Bi2Cu(SeO3)4 (P21/c) | r2SCAN shifted to the HSE06 gap | long-wavelength index of refraction: 1.93 | high-frequency dielectric constant ε<sub>∞</sub>: 3.73 | optical constant n at 589 nm: 1.97 | static electronic birefringence: 0.043 | 589 nm birefringence: 0.047 | Abbe's number: 36
K<sub>3</sub>RbO<sub>2</sub> (P-4m2, #115) | r2SCAN shifted to the HSE06 gap | long-wavelength index of refraction: 1.72 | high-frequency dielectric constant ε<sub>∞</sub>: 2.95 | optical constant n at 589 nm: 1.78 | static electronic birefringence: 0.001 | 589 nm birefringence: 0.002 | Abbe's number: 15
MgZnGeO4 (P4122) | r2SCAN shifted to the HSE06 gap | long-wavelength index of refraction: 1.82 | high-frequency dielectric constant ε<sub>∞</sub>: 3.30 | optical constant n at 589 nm: 1.84 | static electronic birefringence: 0.003 | 589 nm birefringence: 0.003 | Abbe's number: 48
PbGa2Se2S2 (Cccm) | r2SCAN shifted to the HSE06 gap + SOC | long-wavelength index of refraction: 2.78 | high-frequency dielectric constant ε<sub>∞</sub>: 7.72 | optical constant n at 589 nm: 3.10 | static electronic birefringence: 0.065 | 589 nm birefringence: 0.148 | direct absorption onset at α = 1 μm⁻¹: 2.64 eV
Nb<sub>2</sub>SrO<sub>6</sub> (Pbam, #55) | r2SCAN shifted to the HSE06 gap | long-wavelength index of refraction: 2.13 | high-frequency dielectric constant ε<sub>∞</sub>: 4.52 | optical constant n at 589 nm: 2.19 | static electronic birefringence: 0.143 | 589 nm birefringence: 0.169 | Abbe's number: 26
BaBiSbO6 (P-31c) | r2SCAN shifted to the HSE06 gap | long-wavelength index of refraction: 1.90 | high-frequency dielectric constant ε<sub>∞</sub>: 3.62 | optical constant n at 589 nm: 1.96 | static electronic birefringence: 0.068 | 589 nm birefringence: 0.079 | Abbe's number: 22
MoInMgO<sub>4</sub> (Imma, #74) | r2SCAN+U shifted to the HSE06 gap | long-wavelength index of refraction: 2.03 | high-frequency dielectric constant ε<sub>∞</sub>: 4.11 | optical constant n at 589 nm: 2.09 | static electronic birefringence: 0.052 | 589 nm birefringence: 0.063 | direct absorption onset at α = 1 μm⁻¹: 3.40 eV
TlBaPSe4 (P21/m) | r2SCAN+rVV10 shifted to the HSE06 gap | long-wavelength index of refraction: 2.51 | high-frequency dielectric constant ε<sub>∞</sub>: 6.32 | optical constant n at 589 nm: 2.73 | static electronic birefringence: 0.079 | 589 nm birefringence: 0.119 | direct absorption onset at α = 1 μm⁻¹: 2.52 eV
hollandite TiO<sub>2</sub> (I4/m, #87) | r2SCAN shifted to the HSE06 gap | long-wavelength index of refraction: 2.17 | high-frequency dielectric constant ε<sub>∞</sub>: 4.70 | optical constant n at 589 nm: 2.25 | static electronic birefringence: 0.198 | 589 nm birefringence: 0.220 | Abbe's number: 20; vs observed: TiO2 (phase not stated): refractive index = 2.9 (at 488 nm, 298 K), size of the birefringence = 0.287 (single crystal); TiO2 (rutile, P42/mnm): electronic permittivity = 7.37 (weighted mean over directions)
SnTaV3O12 (R3c) | r2SCAN shifted to the HSE06 gap | long-wavelength index of refraction: 1.94 | high-frequency dielectric constant ε<sub>∞</sub>: 3.75 | optical constant n at 589 nm: 2.01 | static electronic birefringence: 0.002 | 589 nm birefringence: 0.003 | Abbe's number: 19
AgYCaSe<sub>3</sub> (Cmcm, #63) | r2SCAN shifted to the HSE06 gap | long-wavelength index of refraction: 2.61 | high-frequency dielectric constant ε<sub>∞</sub>: 6.82 | optical constant n at 589 nm: 2.84 | static electronic birefringence: 0.037 | 589 nm birefringence: 0.049 | direct absorption onset at α = 1 μm⁻¹: 2.48 eV
MoLiNa<sub>2</sub>Cl<sub>6</sub> (R3, #146) | r2SCAN+U shifted to the HSE06 gap | long-wavelength index of refraction: 1.79 | high-frequency dielectric constant ε<sub>∞</sub>: 3.20 | optical constant n at 589 nm: 1.83 | static electronic birefringence: 0.002 | 589 nm birefringence: 0.003 | Abbe's number: 27
C<sub>16</sub>H<sub>13</sub>BF<sub>2</sub>O<sub>3</sub> (P-1, #2) | r2SCAN+rVV10 shifted to the HSE06 gap | long-wavelength index of refraction: 1.92 | high-frequency dielectric constant ε<sub>∞</sub>: 3.69 | optical constant n at 589 nm: 2.14 | static electronic birefringence: 0.789 | 589 nm birefringence: 1.221 | direct absorption onset at α = 1 μm⁻¹: 2.58 eV
Au<sub>2</sub>RbPS<sub>4</sub> (I222, #23) | r2SCAN+rVV10 shifted to the HSE06 gap | long-wavelength index of refraction: 2.35 | high-frequency dielectric constant ε<sub>∞</sub>: 5.53 | optical constant n at 589 nm: 2.49 | static electronic birefringence: 0.181 | 589 nm birefringence: 0.190 | direct absorption onset at α = 1 μm⁻¹: 2.91 eV
NiHfSnS3 (Cmcm) | r2SCAN+rVV10 shifted to the HSE06 gap | long-wavelength index of refraction: 3.75 | high-frequency dielectric constant ε<sub>∞</sub>: 14.0 | optical constant n at 589 nm: 4.68 | static electronic birefringence: 0.459 | 589 nm birefringence: 0.937 | direct absorption onset at α = 1 μm⁻¹: 0.55 eV
MgCo<sub>4</sub>P<sub>8</sub>O<sub>28</sub> (P1, #1) | r2SCAN+U shifted to the HSE06 gap | long-wavelength index of refraction: 3.10 | high-frequency dielectric constant ε<sub>∞</sub>: 9.60 | optical constant n at 589 nm: 2.40 | static electronic birefringence: 1.714 | 589 nm birefringence: 0.469 | direct absorption onset at α = 1 μm⁻¹: 0.58 eV
Ba<sub>2</sub>CuAs<sub>2</sub>O<sub>8</sub> (C2/m, #12) | r2SCAN shifted to the HSE06 gap | long-wavelength index of refraction: 1.68 | high-frequency dielectric constant ε<sub>∞</sub>: 2.81 | optical constant n at 589 nm: 1.70 | static electronic birefringence: 0.056 | 589 nm birefringence: 0.071 | Abbe's number: 44
SrEuAl3O7 (Cmm2) | r2SCAN shifted to the HSE06 gap | long-wavelength index of refraction: 1.71 | high-frequency dielectric constant ε<sub>∞</sub>: 2.92 | optical constant n at 589 nm: 1.74 | static electronic birefringence: 0.052 | 589 nm birefringence: 0.065 | Abbe's number: 22
Co<sub>2</sub>Bi<sub>11</sub>O<sub>20</sub> (P1, #1) | r2SCAN+U shifted to the HSE06 gap | long-wavelength index of refraction: 2.36 | high-frequency dielectric constant ε<sub>∞</sub>: 5.55 | optical constant n at 589 nm: 2.55 | static electronic birefringence: 0.087 | 589 nm birefringence: 0.181 | direct absorption onset at α = 1 μm⁻¹: 2.33 eV
MnAg<sub>3</sub>F<sub>7</sub> (Cm, #8) | r2SCAN+U shifted to the HSE06 gap | long-wavelength index of refraction: 2.45 | high-frequency dielectric constant ε<sub>∞</sub>: 6.01 | static electronic birefringence: 1.329 | 589 nm birefringence: 1.595 | direct absorption onset at α = 1 μm⁻¹: 1.05 eV | calculated optical absorption onset relative to E<sub>g</sub>: 0.04 eV
KAuI<sub>4</sub>O<sub>12</sub> (P1, #1) | r2SCAN shifted to the HSE06 gap | long-wavelength index of refraction: 2.02 | high-frequency dielectric constant ε<sub>∞</sub>: 4.09 | optical constant n at 589 nm: 2.09 | static electronic birefringence: 0.212 | 589 nm birefringence: 0.246 | Abbe's number: 19
ScGdRb<sub>2</sub>S<sub>4</sub> (P-3m1, #164) | r2SCAN+rVV10 shifted to the HSE06 gap | long-wavelength index of refraction: 2.22 | high-frequency dielectric constant ε<sub>∞</sub>: 4.94 | optical constant n at 589 nm: 2.35 | static electronic birefringence: 0.112 | 589 nm birefringence: 0.150 | Abbe's number: 13
SnAl<sub>4</sub>S<sub>7</sub> (Pc, #7) | r2SCAN shifted to the HSE06 gap | long-wavelength index of refraction: 2.25 | high-frequency dielectric constant ε<sub>∞</sub>: 5.06 | optical constant n at 589 nm: 2.35 | static electronic birefringence: 0.064 | 589 nm birefringence: 0.087 | Abbe's number: 17
mariinskite (Cr<sub>2</sub>BeO<sub>4</sub>) | r2SCAN+U shifted to the HSE06 gap | long-wavelength index of refraction: 2.06 | high-frequency dielectric constant ε<sub>∞</sub>: 4.26 | optical constant n at 589 nm: 2.11 | static electronic birefringence: 0.030 | 589 nm birefringence: 0.033 | Abbe's number: 33
K<sub>2</sub>FrF<sub>3</sub> (P-3m1, #164) | r2SCAN shifted to the HSE06 gap | long-wavelength index of refraction: 1.49 | high-frequency dielectric constant ε<sub>∞</sub>: 2.22 | optical constant n at 589 nm: 1.50 | static electronic birefringence: 0.014 | 589 nm birefringence: 0.014 | Abbe's number: 79
Tl2Ni3PtS6 (P-3m1) | r2SCAN shifted to the HSE06 gap | long-wavelength index of refraction: 3.33 | high-frequency dielectric constant ε<sub>∞</sub>: 11.1 | optical constant n at 589 nm: 4.56 | static electronic birefringence: 0.307 | 589 nm birefringence: 0.317 | direct absorption onset at α = 1 μm⁻¹: 1.98 eV
Gd3NbO7 (Cmcm) | r2SCAN shifted to the HSE06 gap | long-wavelength index of refraction: 2.10 | high-frequency dielectric constant ε<sub>∞</sub>: 4.40 | optical constant n at 589 nm: 2.15 | static electronic birefringence: 0.066 | 589 nm birefringence: 0.074 | Abbe's number: 32
C14H11NO2 (P-1) | r2SCAN+rVV10 shifted to the HSE06 gap | long-wavelength index of refraction: 1.79 | high-frequency dielectric constant ε<sub>∞</sub>: 3.20 | optical constant n at 589 nm: 1.84 | static electronic birefringence: 0.122 | 589 nm birefringence: 0.124 | Abbe's number: 21
AgLaSe<sub>2</sub> (P-42<sub>1</sub>m, #113) | r2SCAN+rVV10 shifted to the HSE06 gap | long-wavelength index of refraction: 2.66 | high-frequency dielectric constant ε<sub>∞</sub>: 7.06 | optical constant n at 589 nm: 2.94 | static electronic birefringence: 0.104 | 589 nm birefringence: 0.099 | direct absorption onset at α = 1 μm⁻¹: 2.39 eV
Bi2MoO6 (Pbca) | r2SCAN shifted to the HSE06 gap | long-wavelength index of refraction: 2.74 | high-frequency dielectric constant ε<sub>∞</sub>: 7.51 | optical constant n at 589 nm: 3.13 | static electronic birefringence: 0.035 | 589 nm birefringence: 0.459 | direct absorption onset at α = 1 μm⁻¹: 1.53 eV
MgBeSn2P4 (I-4) | r2SCAN shifted to the HSE06 gap | long-wavelength index of refraction: 2.98 | high-frequency dielectric constant ε<sub>∞</sub>: 8.88 | optical constant n at 589 nm: 3.43 | static electronic birefringence: 0.030 | 589 nm birefringence: 0.039 | direct absorption onset at α = 1 μm⁻¹: 2.00 eV
PaF4 (P-421c) | r2SCAN shifted to the HSE06 gap | long-wavelength index of refraction: 1.64 | high-frequency dielectric constant ε<sub>∞</sub>: 2.69 | optical constant n at 589 nm: 1.67 | static electronic birefringence: 0.027 | 589 nm birefringence: 0.035 | Abbe's number: 21